Computed values

Task: estimate the DFT (r2SCAN) result for rock-salt HfN [No. 225].
Answer: conventional cell volume 91.83 Å³, number of atoms in the cell 8 and volume per atom 11.48 Å³

Q: What does PET-OMat-S (machine-learned potential) give for Hf3Fe4In [C2/m]?
A: The unit-cell volume is 242.9 Å³ and the number of formula units Z is 2.

Task: estimate the r2SCAN+SOC result for rhombohedral Hf₂WAl₃ intermetallic [No. 166].
Answer: volume of the conventional unit cell (hexagonal axes, 18 atoms) 313.1 Å³

Task: estimate the hybrid DFT (HSE06) result for orthorhombic lanthanum europium iron oxide LaEuFe₂O₆ [No. 31].
Answer: conventional cell volume (20 atoms) 236.8 Å³

Task: estimate the DFT (r2SCAN) result for LiCo5Se8 [F-43m].
Answer: cell volume V (56 atoms) 1010 Å³

Q: What does MACE-MPA-0 (machine-learned potential) give for monoclinic cadmium manganese telluride CdMnTe₂ [No. 12]?
A: The unit cell volume (Z = 2) is 214.0 Å³ and the volume per atom is 26.75 Å³.

Task: estimate the r2SCAN+rVV10 result for rhombohedral Pd₃Pb₃Bi₄ intermetallic [No. 148].
Answer: unit cell volume (hexagonal axes) 1589 Å³ and number of atoms in the cell 60

Q: What does r2SCAN+rVV10 give for cubic VZn₆ intermetallic [No. 225]?
A: The unit-cell volume (Z = 4) is 429.2 Å³.

Q: What does DFT (r2SCAN) give for cubic Sr₂NH [No. 227]?
A: The unit cell volume (Z = 16) is 1259 Å³.

Task: estimate the DFT (r2SCAN) result for cubic Sc₄NO₃ [No. 221].
Answer: unit cell volume (8 atoms) 88.37 Å³

Task: estimate the DFT (r2SCAN) result for ScZr2NiCu2In3 [Amm2].
Answer: unit cell volume 326.0 Å³ and number of formula units Z 2

Q: What does DFT (PBEsol) give for CuAu-I ordered GaInAs₂ [No. 115]?
A: The volume of the unit cell (4 atoms) is 101.5 Å³ and the volume per atom is 25.39 Å³.

Q: What does BLYP give for LiHfNO [Pmmn]?
A: The volume of the conventional unit cell (8 atoms) is 90.66 Å³.

Q: What does DFT (r2SCAN) give for tetragonal Rb₅AgO₂Se [No. 123]?
A: The volume of the unit cell is 293.6 Å³ and the number of formula units Z is 1.

Task: estimate the DFT (r2SCAN) result for monoclinic AuAg₄Sn intermetallic [No. 6].
Answer: volume of the unit cell 110.8 Å³, number of formula units Z 1 and volume per atom 18.47 Å³

Q: What does DFT (PBE) give for monoclinic hafnium niobium zirconium nitride Hf₂NbZr₂N₅ [No. 12]?
A: The volume of the conventional unit cell is 234.0 Å³ and the number of formula units Z is 2.

Q: What does DFT (r2SCAN) give for trigonal rhodium beryllium silicide Rh₃Be₂Si [No. 164]?
A: The unit cell volume is 67.20 Å³ and the number of atoms in the cell is 6.

Task: estimate the DFT-LDA result for SrBi2O6 [P-31m].
Answer: unit cell volume (Z = 1) 138.4 Å³ and volume per atom 15.38 Å³

Task: estimate the SevenNet-0 (machine-learned potential) result for tetragonal MnCuIn₂ intermetallic [No. 123].
Answer: volume of the conventional unit cell 70.19 Å³ and number of atoms in the cell 4

Q: What does r2SCAN+rVV10 give for Cu6Zn5Al [Cmmm]?
A: The volume of the conventional unit cell is 296.4 Å³ and the number of formula units Z is 2.

Q: What does rev-vdW-DF2 give for trigonal Ge₂SbGaTe₅ [No. 156]?
A: The unit cell volume (Z = 1) is 254.9 Å³ and the volume per atom is 28.32 Å³.

Q: What does r2SCAN+rVV10 give for hexagonal rhodium zirconium telluride RhZrTe₄ [No. 194]?
A: The volume of the unit cell (Z = 2) is 335.2 Å³.

Task: estimate the DFT (PBEsol) result for orthorhombic barium lead titanium oxide BaPbTi₂O₆ [No. 38].
Answer: unit-cell volume (Z = 2) 249.8 Å³

Task: estimate the DFT (r2SCAN) result for monoclinic SrPd₃Zn₉ intermetallic [No. 12].
Answer: volume of the conventional unit cell 419.9 Å³ and number of formula units Z 2